First-principles data

At the r2SCAN level, Ag3Sn with Cu on 4 of 18 Ag sites and In on 2 of 6 Sn sites shows an excess volume relative to the pure elements of -6.01 %, a formation energy of 0.0117 eV/atom and a formation energy relative to competing phases of 0.0442 eV/atom. At the r2SCAN level, ScTi5C6 (space group C2/m) shows an energy above the ground-state hull of 53 meV atom⁻¹, a cohesive energy of 6.96 eV per atom, a N(E_F) of 0.22 per eV per atom, a γ_bare of 6.2 mJ/(mol K²) and a crystallographic density D_x of 4.70 g/cc. According to r2SCAN, CsCm2F8 (space group C2/m) has an energy above the ground-state hull of 0.0 meV atom⁻¹, a cohesive energy of 5.13 eV per atom, a N(E_F) of 0.61 per eV per atom, a γ_bare of 1.73 ×10⁻⁴ k_B/K per atom, a crystallographic density D_x of 7.29 g/cc and a total magnetic moment of 13 μB per formula unit. According to r2SCAN, the Zr-Mn compound ZrMn3 (space group P1, No. 1) has an energy above the ground-state hull of 47 meV atom⁻¹, a cohesive energy of 3.93 eV per atom, a N(E_F) of 0.79 per eV per atom, a γ_bare of 7.48 mJ/(mol K²) and a crystallographic density D_x of 6.63 g/cc. At the r2SCAN level, calcium silver fluoride (CaAg2F5) (space group Pbcn, No. 60) shows an energy above the ground-state hull of 125 meV atom⁻¹, a cohesive energy of 3.79 eV per atom, a N(E_F) of 0.13 per eV per atom, a γ_bare of 2.40 mJ/(mol K²) and a crystallographic density D_x of 4.69 g/cc. At the r2SCAN level, titanium vanadium hydride (TiVH4) (space group P4/mmm, No. 123) shows an energy above the ground-state hull of 2 meV atom⁻¹, a cohesive energy of 3.53 eV per atom, a N(E_F) of 0.26 per eV per atom, a γ_bare of 3.66 mJ/(mol K²) and a crystallographic density D_x of 4.15 g/cc. According to r2SCAN, Mo–Fe–Zr–W metallic glass (56 at.% Mo, 27 at.% Fe, 11 at.% Zr and 6 at.% W) (remark: a learned potential made the glass; some cells are partly ordered) has a vibrational entropy at 300 K of 4.10 k_B per atom and a vibrational zero-point energy of 30.2 meV atom⁻¹. At the r2SCAN+rVV10 level, amorphous titanium tellurium oxide (Ti/(Ti+Te) = 0.22) (remark: a learned potential made the glass) shows a vibrational entropy at 300 K of 2.72 k_B per atom and a vibrational zero-point energy of 64.1 meV atom⁻¹. At the r2SCAN level, Zr3O (space group R-3c) shows an energy above the ground-state hull of 0.0 meV atom⁻¹, a cohesive energy of 6.50 eV per atom, a N(E_F) of 0.34 per eV per atom, a γ_bare of 3.24 mJ/(mol K²) and a crystallographic density D_x of 6.69 g/cc. At the r2SCAN level, the La-Pt compound La2Pt (space group Cmc2_1, No. 36) shows an energy above the ground-state hull of 37 meV atom⁻¹, a cohesive energy of 5.39 eV per atom, a N(E_F) of 1.11 per eV per atom, a γ_bare of 7.83 mJ/(mol K²), a crystallographic density D_x of 8.68 g/cc and a heat of formation with spin-orbit effects included of -0.862 eV per atom. At the r2SCAN level, barium platinum sulfide (BaPt2S4) (space group P2_1/m, No. 11) shows a vibrational entropy at 50 K of 32.9 J/(mol K), a vibrational entropy at 100 K of 83.3 J/(mol K), a vibrational entropy at 200 K of 165.9 J/(mol K), a vibrational entropy at 298 K of 224.7 J/(mol K), a vibrational entropy at 600 K of 340.2 J/(mol K) and a vibrational entropy at 1000 K of 427.7 J/(mol K). At the r2SCAN level, the La-Ag-Sn compound La5Ag4Sn (space group P4/mmm, No. 123) shows an energy above the ground-state hull of 57 meV atom⁻¹, a cohesive energy of 3.81 eV per atom, a N(E_F) of 0.84 per eV per atom, a γ_bare of 19.7 mJ/(mol K²), a crystallographic density D_x of 7.29 g/cc and a heat of formation with spin-orbit effects included of -0.371 eV per atom. At the r2SCAN+rVV10 level, Tl2U2SnTe6 (space group C2/m) shows an energy above the ground-state hull of 37 meV atom⁻¹, a cohesive energy of 3.88 eV per atom, a N(E_F) of 0.13 per eV per atom, a γ_bare of 3.4 mJ/(mol K²), a crystallographic density D_x of 7.18 g/cc and a heat of formation with spin-orbit effects included of -0.665 eV per atom. At the r2SCAN level, wurtzite AlP (space group P6_3mc, No. 186) shows an isochoric molar heat capacity at 50 K of 5.2 J/(mol K), an isochoric molar heat capacity at 100 K of 16.2 J/(mol K), an isochoric molar heat capacity at 200 K of 33.2 J/(mol K), an isochoric molar heat capacity at 298 K of 40.8 J/(mol K), an isochoric molar heat capacity at 600 K of 47.4 J/(mol K) and an isochoric molar heat capacity at 1000 K of 49.0 J/(mol K). As measured, AlP (F-43m) has a heat capacity of 42 J/(mol K) (298 K). At the r2SCAN level, the Ca-Au-Sn compound Ca2Au3Sn2 (space group R-3m, No. 166) shows an energy above the ground-state hull of 8 meV atom⁻¹, a cohesive energy of 3.69 eV per atom, a N(E_F) of 0.32 per eV per atom, a γ_bare of 5.25 mJ/(mol K²), a crystallographic density D_x of 9.42 g/cc and a heat of formation with spin-orbit effects included of -0.702 eV per atom. According to r2SCAN, palladium sulfide (Pd3S4) (space group Fd-3m, No. 227) has an energy above the ground-state hull of 89 meV atom⁻¹, a cohesive energy of 3.77 eV per atom, a N(E_F) of 0.28 per eV per atom, a γ_bare of 4.55 mJ/(mol K²) and a crystallographic density D_x of 5.87 g/cc.